Calculated properties

Q: What does PBEsol give for TiMoC (space group R3m, #160)?
A: The E$_{form}$ is -0.47 eV/atom.

Task: estimate the r2SCAN result for scheelite lutetium orthophosphate.
Answer: density ρ 7.18 g cm⁻³, formation energy ΔE$_{cp}$ relative to the most competing phases 78 meV per atom and energy of cohesion 6.36 eV/atom
Experiment gives LuPO4 (I41/amd) a density of 6.5 g/cm³ (single crystal, Ce-activated).

Q: What does r2SCAN give for MnNbN (space group P4/nmm)?
A: The density ρ is 7.66 g cm⁻³, the formation energy ΔE$_{cp}$ relative to the most competing phases is 85 meV per atom, the energy of cohesion is 5.62 eV/atom and the D(E$_F$) is 0.47 per eV per atom.

Q: What does PBEsol+DMFT at 600 K with a fixed double counting, paramagnetic give for L12 TaCo$_3$ (double counting: fixed, kelvin: 600)?
A: The energy gap from paramagnetic DMFT is 0.0 eV, the DMFT mass renormalization is 1.5, the Sommerfeld constant per formula unit calculated within DMFT is 11.7 mJ/(mol K²), the maximum persistent local magnetic moment along one axis in the paramagnetic state (DMFT) is 0.2 μB and the largest instantaneous local magnetic moment along one axis from DMFT is 1.44 μB.

Q: What does LDA give for zinc-blende GaSb (space group F-43m)?
A: The atomic volume is 27.6 Å³ per atom.

Q: What does r2SCAN give for ZrWTi$_2$C$_4$ (space group I-4m2, #119)?
A: The density of states within about 0.2 eV of the Fermi energy is 0.308 states/eV per atom.

Q: What does r2SCAN+U give for Co$_2$Ta$_4$O$_{13}$ (space group C2/m, #12)?
A: The density ρ is 7.02 g cm⁻³ and the formation energy ΔE$_{cp}$ relative to the most competing phases is 56 meV per atom.

Q: What does r2SCAN+D3(BJ) give for a sheet of PtTe (space group R-3m) (2 layers)?
A: The cleavage energy is 0.74 J/m^2.